Ac3Cu4Ge4 [Immm], (011) surface
functional: r2SCAN meta-GGA
workfunction: 3.26 eV

In<sub>2</sub>Pd<sub>3</sub>Sb, slab cut parallel to the (110) plane, slab thickness of about 12 Å, surface indexed in the ordered cell
functional: rVV10
workfunction: 4.61 eV

Ge<sub>3</sub>SnTe<sub>4</sub> [Pmmm, orthorhombic], (100) face, terminated by a half layer of Ge<sub>2</sub>Te<sub>2</sub>, with SnGeTe<sub>2</sub> beneath
functional: r2SCAN+rVV10
workfunction: 4.27 eV

As<sub>2</sub>Ni<sub>4</sub>Sc [P4<sub>2</sub>/mnm, tetragonal], (201) face, without spin polarization
functional: r2SCAN meta-GGA
workfunction: 4.45 eV

CaSb<sub>4</sub>V<sub>3</sub> [Fmmm, orthorhombic], (111) face, VSb-terminated, with Sb beneath
functional: r2SCAN meta-GGA
workfunction: 3.71 eV

Mg<sub>2</sub>MnPd<sub>3</sub> [P-3m1, trigonal], (10-10) face, thickness t = 3.8 Å
functional: DFT (PBEsol)
remark: not the ground state
workfunction: 4.06 eV

Mo<sub>2</sub>Ta<sub>5</sub> [R-3m, rhombohedral], (0001) face, thickness t = 13.0 Å
functional: TM
workfunction: 3.74 eV

Te<sub>8</sub>V<sub>5</sub> [C2/m, monoclinic], (20-1) face, Te-terminated, with 2 Te, Te and V beneath
functional: r2SCAN+rVV10
workfunction: 5.37 eV

HgCs2AsBr6 [Fm-3m], (2 1 1) surface plane
functional: r2SCAN+rVV10
workfunction: 4.74 eV

Ca<sub>3</sub>IrO<sub>6</sub>Sr [C2, monoclinic], (010) face, Ca<sub>2</sub>O<sub>2</sub>-terminated, with Ca beneath
functional: r2SCAN meta-GGA
workfunction: 3.18 eV

NbNiSi [Pnma, orthorhombic], (013) face, without spin polarization
functional: r2SCAN+rVV10
workfunction: 4.47 eV

CaAuBi [F-43m], (100) surface
functional: r2SCAN+rVV10
workfunction: 3.65 eV

niobium hemicarbide [P-3m1, trigonal], (0001) face, Nb-terminated, with C beneath
functional: r2SCAN meta-GGA
workfunction: 4.62 eV

Au<sub>2</sub>BaGaMg [I-4m2, tetragonal], (100) face, thickness t = 6.6 Å
functional: r2SCAN+SOC
workfunction: 3.22 eV

Sb<sub>2</sub>Sn [Cmmm, orthorhombic], (001) face
functional: r2SCAN+rVV10
workfunction: 4.26 eV

ScSnTe [P4/nmm, tetragonal], (001) face, thickness t = 8.8 Å
functional: r2SCAN+SOC
workfunction: 5.33 eV

CaCoNiSi<sub>2</sub> [I-4m2, tetragonal], (103) face, Ni-terminated, with Si beneath
functional: r2SCAN meta-GGA
workfunction: 3.85 eV

Cu<sub>3</sub>Ni [P4/mmm, tetragonal], (110) face, thickness t = 8.8 Å
functional: HISS
workfunction: 4.57 eV

Ce<sub>3</sub>ClGa<sub>4</sub> [I4/mcm, tetragonal], (110) face, Ce-terminated, with 2 Ga beneath
functional: r2SCAN meta-GGA
workfunction: 2.83 eV

C<sub>4</sub>O<sub>3</sub>Ti<sub>8</sub> [C2/m, monoclinic], (110) face, terminated by 3 Ti (out of 4 Ti), with C<sub>2</sub>O<sub>2</sub>, 4 Ti and C<sub>2</sub>O beneath
functional: r2SCAN meta-GGA
workfunction: 4.31 eV

CuMoTi<sub>2</sub> [P4/mmm, tetragonal], (110) face, thickness t = 8.9 Å
functional: r2SCAN meta-GGA
workfunction: 4.46 eV

hexagonal close-packed elemental thallium, (10-11) face, Tl-terminated, with Tl beneath
functional: r2SCAN meta-GGA
workfunction: 3.67 eV
measured: Tl (P63/mmc): work function = 3.8 eV (photoelectric)

platinum monoboride [I4/mmm, tetragonal], (100) face, thickness t = 5.7 Å
functional: r2SCAN+D3(BJ)-ATM+SOC
remark: doubtful
workfunction: 4.99 eV

RuSc<sub>2</sub>Zn<sub>3</sub> [R-3m, rhombohedral], (01-12) face, terminated by 2 Zn, with Sc beneath
functional: r2SCAN meta-GGA
workfunction: 4.04 eV

Al<sub>4</sub>Ir<sub>2</sub>Mn, slab cut parallel to the (0001) plane, ca. 13 Å thick, in the ordered crystal's own setting, outermost Al sites occupied by Sn
functional: r2SCAN+SOC
workfunction: 4.54 eV

Au<sub>3</sub>CuIn [P2<sub>1</sub>/c, monoclinic], (001) face, thickness t = 8.3 Å
functional: HSE06 hybrid DFT
workfunction: 4.46 eV

BBeTa [C2/m, monoclinic], (11-2) face
functional: r2SCAN meta-GGA
workfunction: 4.56 eV

WSi2O6 [C2/c], (001) surface, 4.8 Å film
functional: DFT (PBEsol)
workfunction: 5.30 eV

CGaTa<sub>2</sub> MAX phase, (10-10) face, Ta<sub>2</sub>Ga-terminated, with Ta<sub>2</sub>Ga beneath
functional: r2SCAN meta-GGA
workfunction: 4.22 eV

Co<sub>3</sub>Si [Cmcm, orthorhombic], (110) face
functional: r2SCAN meta-GGA
workfunction: 4.38 eV

B<sub>6</sub>Cr<sub>2</sub>Th [Immm, orthorhombic], (121) face, terminated by 2 B, with CrB beneath
functional: r2SCAN meta-GGA
workfunction: 4.07 eV

BiCd<sub>2</sub>Pb<sub>3</sub> [I4<sub>1</sub>/amd, tetragonal], (116) face
functional: r2SCAN meta-GGA
workfunction: 3.96 eV